Simulation summary

YAgP2S6 (P-31c, no. 163) by HSE → calculated band gap 3.13 eV